{"formula": "InLu2", "sg": "P6_3/mmc, hexagonal", "case": "(10-10) surface plane, LuIn-terminated, with 2 Lu beneath", "xc": "r2SCAN", "electron work function [eV]": 3.61}
{"formula": "InPt2Np2", "sg": "P4/mbm, tetragonal", "xc": "PBEsol", "lattice parameter a [Å]": 7.626, "lattice parameter c [Å]": 3.640, "theoretical density [g/cc]": 15.36, "average distance from each atom to its closest neighbor [Å]": 2.843, "minimum distance between any two atoms [Å]": 2.810}
{"formula": "Ti2ScNa3Se6", "sg": "C2/m, monoclinic", "xc": "HSE06", "calculated energy gap [eV]": 1.80}
{"formula": "Sn2IF3", "sg": "C222_1, orthorhombic", "xc": "r2SCAN", "average QTAIM atomic volume of Sn [Å3]": 23.7, "average QTAIM atomic volume of I [Å3]": 47.1, "average QTAIM atomic volume of F [Å3]": 14.9}